Simulation summary

rubidium dysprosium zinc telluride (RbDyZnTe3) (Cmcm, orthorhombic)
functional: r2SCAN+rVV10
band center ε_5s − E_VBM of occupied Te states: -10.59 eV
electron occupation of the 5p subshell per tellurium atom: 4.9
band center ε_5p − E_VBM of occupied Te states: -1.97 eV

lead manganese bromide (PbMn2Br6) (C2/m, monoclinic)
functional: r2SCAN+U+rVV10
band center ε_4p − E_VBM of occupied Br states: -2.09 eV

potassium plutonium sulfide (KPuS2) (R-3m, rhombohedral)
functional: r2SCAN+rVV10
band center ε_3p − E_VBM of occupied S states: -3.17 eV

calcium lanthanum silver sulfide (CaLaAgS3) (Cmcm, orthorhombic)
functional: r²SCAN
band center ε_3p − E_VBM of occupied S states: -2.05 eV

thallium nickel bromide (TlNiBr3) (Pnma, orthorhombic)
functional: r2SCAN+U+rVV10
band center ε_4p − E_VBM of occupied Br states: -2.42 eV

rubidium gallium telluride (Rb2Ga2Te3) (C2/m, monoclinic)
functional: r2SCAN+rVV10
band center ε_5s − E_VBM of occupied Te states: -10.61 eV
electron occupation of the 5p subshell per tellurium atom: 4.6
band center ε_5p − E_VBM of occupied Te states: -1.84 eV

Na2Mg3SnAs4 (Cm)
functional: r2SCAN+rVV10
band center ε_4p − E_VBM of occupied As states: -1.86 eV

rubidium plutonium bromide (Rb3PuBr7) (Cm, monoclinic)
functional: r2SCAN+U
band center ε_4p − E_VBM of occupied Br states: -1.40 eV

barium titanium tantalum sulfide (Ba2TiTaS6) (R-3m, rhombohedral)
functional: r²SCAN
band center ε_3p − E_VBM of occupied S states: -3.11 eV

indite (iron indium sulfide)
functional: r²SCAN
band center ε_3p − E_VBM of occupied S states: -3.57 eV

cesium thallium tin chloride (CsTlSn2Cl6) (C2/c, monoclinic)
functional: r2SCAN+rVV10
band center ε_5s − E_VBM of occupied Sn states: -4.59 eV
electron occupation of the 5p subshell per tin atom: 1.5
electron occupation of the 3p subshell per chlorine atom: 5.5
band center ε_3p − E_VBM of occupied Cl states: -2.41 eV

potassium thallium vanadium chloride (K2TlVCl6) (P-1, triclinic)
functional: r2SCAN+U+rVV10
band center ε_3d − E_VBM of occupied V states: -1.82 eV
electron occupation of the 3p subshell per chlorine atom: 5.6
band center ε_3p − E_VBM of occupied Cl states: -2.23 eV

TlHg3As2Cl3 (Pbcm, orthorhombic)
functional: r2SCAN+rVV10
band center ε_4s − E_VBM of occupied As states: -10.84 eV
electron occupation of the 4p subshell per arsenic atom: 3.8
band center ε_4p − E_VBM of occupied As states: -2.81 eV
electron occupation of the 3p subshell per chlorine atom: 5.6
band center ε_3p − E_VBM of occupied Cl states: -2.13 eV

RbCmTe4 (P4/nbm)
functional: r2SCAN+rVV10
band center ε_5s − E_VBM of occupied Te states: -11.25 eV
electron occupation of the 5p subshell per tellurium atom: 4.4
band center ε_5p − E_VBM of occupied Te states: -2.79 eV

potassium calcium neptunium bromide (KCaNpBr6) (P-31c, trigonal)
functional: r2SCAN+U
band center ε_4p − E_VBM of occupied Br states: -2.34 eV

rubidium lithium uranium sulfide (RbLiU2S5) (I4/mcm, tetragonal)
functional: r²SCAN
band center ε_3p − E_VBM of occupied S states: -2.69 eV